Task: estimate the r2SCAN result for a Ga monovacancy next to a substitutional S impurity at the O site in beta-gallium sesquioxide (remark: S_O–v_Ga(+3) can rearrange into a lower defect; S_O–v_Ga can rearrange into a lower defect; v_Ga(+1) can rearrange into a lower defect; the host may rearrange around v_Ga(+1); v_Ga can rearrange into a lower defect).
Answer: binding energy (positive if they attract) (S_O(+2) + v_Ga(+1) → S_O–v_Ga(+3)) 6.85 eV

Task: estimate the HSE06 result for Sb on Si's site next to interstitial Cl in diamond cubic Si (Fd-3m).
Answer: binding energy (positive if they attract) (Fermi level at the conduction band's bottom) 0.49 eV and binding energy (positive if they attract) (between neutral defects) 0.49 eV

Task: estimate the r2SCAN result for a substitutional Ga impurity at the Si site next to a substitutional C impurity at the Si site in α-quartz silicon(IV) oxide (P3_221).
Answer: binding energy (positive if they attract) (C_Si(0) + Ga_Si(0) → C_Si–Ga_Si(0)) 1.04 eV and binding energy (positive if they attract) (C_Si(0) + Ga_Si(-1) → C_Si–Ga_Si(-1)) 0.50 eV

Task: estimate the HSE06 result for a substitutional Zn impurity at the Ga site next to a substitutional F impurity at the N site in gallium mononitride.
Answer: binding energy (positive if they attract) (F_N(+2) + Zn_Ga(-1) → F_N–Zn_Ga(+1)) 1.54 eV and binding energy (positive if they attract) (F_N(0) + Zn_Ga(-1) → F_N–Zn_Ga(-1)) 0.60 eV